Simulation summary

| Crystal | Space group | Theory | Result |
|---|---|---|---|
| wurtzite zinc selenide | P63mc | DFT-PBE | conventional cell volume 94.49 Å³; number of formula units Z 2 |
| MnCo2Al3 | P4/mmm | AM05 | conventional cell volume 69.85 Å³; number of atoms in the cell 6 |
| graphite (carbon) | P63/mmc | r2SCAN+rVV10 | conventional cell volume 34.82 Å³; number of atoms in the cell 4 |
| NiCuAl2 | P4/mmm | DFT-PBEsol | conventional cell volume (Z = 1) 49.09 Å³ |
| chalcopyrite LGSe | - | DFT (LDA) | conventional cell volume (Z = 4) 357.3 Å³ |
| Al7P6As | R3m | DFT (LDA) | conventional cell volume (hexagonal axes) 860.0 Å³; number of formula units Z 3 |
| SbSO | I4/mmm | SevenNet-0 (machine-learned potential) | conventional cell volume (Z = 4) 211.8 Å³ |
| HfSc2MnRu2 | I4/mmm | DFT-PBEsol | conventional cell volume (Z = 4) 386.6 Å³; volume per atom 16.11 Å³ |
| Sr2HfSnO6 | I4/m | MACE-MPA-0 (machine-learned potential) | conventional cell volume 275.4 Å³; number of atoms in the cell 20; volume per atom 13.77 Å³ |
| TiTaC | P3m1 | DFT-r2SCAN | conventional cell volume (Z = 1) 40.34 Å³ |
| ErYAg6 | R-3m | DFT-PBEsol | conventional cell volume (hexagonal axes) 470.2 Å³; number of formula units Z 3 |
| Al2Ga4AsP5 | P1 | GFN1-xTB (tight binding) | conventional cell volume 266.5 Å³; number of formula units Z 1 |
| caesium tetrafluoroborate | Pnma | DFT-r2SCAN | conventional cell volume 424.6 Å³; number of atoms in the cell 24 |
| WMoO6 | P4/nmm | DFT-r2SCAN | conventional cell volume 225.3 Å³; number of formula units Z 2; volume per atom 14.08 Å³ |
| ZnAlON | Pca21 | DFT-r2SCAN | conventional cell volume (Z = 4) 176.2 Å³ |
| ST12 silicon | - | vdW-DF3-opt1 | conventional cell volume (12 atoms) 218.2 Å³; volume per atom 18.19 Å³ |